Simulation summary

r2SCAN predicts that hexagonal Ti6GeSi2 (No. 189) has an energy above hull of 25 meV/atom, a cohesive energy of 5.28 eV/atom, a states at Fermi level of 0.57 per eV per atom, an unenhanced Sommerfeld coefficient of 12.06 mJ/(mol K²) and a density of 4.84 g/cm³.
r2SCAN predicts that trigonal Al4Ag7Mg (No. 164) has an energy above hull of 28 meV/atom, a cohesive energy of 3.07 eV/atom, a states at Fermi level of 0.20 per eV per atom, an unenhanced Sommerfeld coefficient of 5.8 mJ/(mol K²) and a density of 7.41 g/cm³.
r2SCAN+rVV10 gives rhombohedral La8P3NTe4 (No. 166) an energy above hull of 62 meV/atom, a cohesive energy of 5.52 eV/atom, a states at Fermi level of 0.40 per eV per atom, an unenhanced Sommerfeld coefficient of 14.9 mJ/(mol K²), a density of 6.15 g/cm³ and a formation energy with spin-orbit coupling of -1.810 eV/atom.
r2SCAN gives Ni3PdN (Pm-3m) an energy above hull of 0.0 meV/atom, a cohesive energy of 4.58 eV/atom, a states at Fermi level of 1.20 per eV per atom, an unenhanced Sommerfeld coefficient of 14.10 mJ/(mol K²) and a density of 9.22 g/cm³.